r²SCAN+rVV10 run on SiTeS in Cc finished: total magnetic moment = 0.00 μB per formula unit
r²SCAN run on yttrium cobalt vanadium nitride Y₂CoVN₄ in C2 finished: total magnetic moment = 0.00 μB per formula unit
r²SCAN run on Mg₂Si₅O₁₂ in C222 finished: total magnetic moment = 0.00 μB per formula unit
rev-vdW-DF2 run on La4ON2 in R-3m finished: total magnetic moment = 0.00 μB per formula unit
r²SCAN run on lithium manganese hydride Li₂MnH₄ in Pbam finished: total magnetic moment = 0.00 μB per formula unit
r²SCAN run on Nb-V-Cu compound Nb₂V₅Cu₃ in Pmma finished: total magnetic moment = 0.00 μB per formula unit
r²SCAN+rVV10 run on indium aluminum telluride InAlTe₂ in I4/mcm finished: total magnetic moment = 0.00 μB per formula unit
r²SCAN run on Sc-Bi compound Sc₄Bi₃ in I-43d finished: total magnetic moment = 3.00 μB per formula unit
r²SCAN run on cesium molybdenum manganese oxide CsMoMn₃O₉ in P-6c2 (remark: another spin order may be lower) finished: total magnetic moment = 10.00 μB per formula unit
vdW-DF-cx run on titanium aluminum gallium oxide Ti₂AlGaO₆ in R3 (remark: another spin order may be lower) finished: total magnetic moment = 2.00 μB per formula unit
r²SCAN run on Co-Ni-Rh-Ir compound Co₄NiRhIr₂ in P4/mmm finished: total magnetic moment = 11.74 μB per formula unit
r²SCAN+rVV10 run on MgCdP4 in F222 finished: total magnetic moment = 0.00 μB per formula unit
r²SCAN+D4 run on FeV2O4 in Fd-3m (remark: in its own antiferromagnetic order) finished: total magnetic moment = 0.00 μB per formula unit
rVV10 run on Cr2Pt2AgAu3 in Fmmm (remark: another spin order may be lower) finished: total magnetic moment = 8.15 μB per formula unit
HSE run on Li₂B₄O₇ in I4₁cd finished: total magnetic moment = 0.00 μB per formula unit
HSE run on PrSeCl in P4/nmm (remark: another spin order may be lower) finished: total magnetic moment = 2.00 μB per formula unit
GGA-PBEsol run on MnAg9Au2 in P4/mmm (remark: another spin order may be lower) finished: total magnetic moment = 4.08 μB per formula unit
r²SCAN+rVV10 run on Sc2CoGa in P4/mmm (remark: other calculations of this phase find no net moment) finished: total magnetic moment = 0.77 μB per formula unit
r²SCAN run on SrIrGe2 in Cmcm finished: total magnetic moment = 0.00 μB per formula unit
r²SCAN run on Pu-Pd-In compound Pu₂Pd₂In in P4/mbm finished: total magnetic moment = 0.00 μB per formula unit
r²SCAN+rVV10 run on cesium gallium tin telluride CsGaSnTe₄ in P4/nbm finished: total magnetic moment = 0.00 μB per formula unit
mBEEF run on AcCuSeO₆ in P312 (remark: another spin order may be lower) finished: total magnetic moment = 2.00 μB per formula unit
r²SCAN run on IrBS₃ in C2/m finished: total magnetic moment = 0.00 μB per formula unit
SCAN run on tantalum niobium chromium nitride TaNb₂Cr₃N₆ in P31m (remark: another spin order may be lower) finished: total magnetic moment = 4.65 μB per formula unit